Computed values

orthorhombic Cu3 La2 Sn1 [Fmmm, #69] by r2SCAN → ΔEf -0.36 eV/atom
NaCuF2 [P63/mmc] by r2SCAN → threshold energy for strong absorption (10 per micrometer) 4.707 eV, reflectance R at λ = 589 nm 6.421 %, real part of the complex refractive index at 589 nm 1.664, k at 589 nm 0.125, real part of the complex refractive index at 193 nm 1.707, k at 193 nm 0.480
orthorhombic Nb12 Pt1 Sn3 [Pmmm, #47] by r2SCAN → elastic stiffness C44 52.4 GPa, elastic stiffness C55 63.0 GPa, elastic stiffness C66 45.6 GPa
orthorhombic La1 S2 [Pnma, #62], As_S, 4c site (0.39, 0.25, 0.14), most favorable growth conditions for this defect by r2SCAN with HSE06 band edges (remark: further charges may be stable) → formation energy with the Fermi level at midgap 0.88 eV
orthorhombic Hf1 N2 Ti2 [Immm, #71] by r2SCAN → ΔEf -1.68 eV/atom
tetragonal Br1 Gd1 O1 [P4/nmm, #129] by PBEsol+SOC → calculated energy gap 1.36 eV
orthorhombic Ge2 Ir1 La2 Rh1 [Pmc2_1, #26] by r2SCAN → number of electrons in occupied 5d states per Ir atom 8.0, DOS-weighted average of E − EF over occupied Ir 5d states -2.66 eV, number of electrons in occupied 4s states per Ge atom 1.4, DOS-weighted average of E − EF over occupied Ge 4s states -8.90 eV, number of electrons in occupied 4p states per Ge atom 2.7, DOS-weighted average of E − EF over occupied Ge 4p states -3.02 eV
orthorhombic Ba1 Ga1 La1 O4 [P2_12_12_1, #19] by r2SCAN → number of electrons in occupied 4s states per Ga atom 0.5, centroid of the occupied Ga 4s PDOS (E_VBM = 0) -4.71 eV, number of electrons in occupied 4p states per Ga atom 0.8, centroid of the occupied Ga 4p PDOS (E_VBM = 0) -2.58 eV, number of electrons in occupied 2p states per O atom 5.0, centroid of the occupied O 2p PDOS (E_VBM = 0) -1.36 eV
orthorhombic MoO3(100)/cubic LiAlGe(100) interface by r2SCAN+rVV10 → ideal work of separation 1.65 J m-2, shortest interatomic distance across the interface 1.72 Å, interface dipole Δ 2.33 eV
triclinic Ge1 Si7 Ti4 [P-1, #2], (20-1) slab by r2SCAN → specific surface energy 1.57 J m-2
orthorhombic B1 Rh2 [Pnma, #62] by SG4 (remark: doubtful: it includes the strain energy of another functional's geometry) → ΔEf -0.23 eV/atom
InGaAl5N7 [R3m] by PBEsol (remark: without LO-TO splitting) → highest Γ-point phonon frequency 846 1/cm